Computed values

Compound & Symmetry & Theory & Refractive index at long wavelengths & Electronic permittivity & Refractive index at 589 nm & Birefringence at long wavelengths & Birefringence at 589 nm & Abbe number \\
\hline
Na$_3$B$_6$O$_{10}$Cl & P2$_1$2$_1$2$_1$ & r2SCAN shifted to the HSE06 gap & 1.54 & 2.36 & 1.55 & 0.036 & 0.037 & 71 \\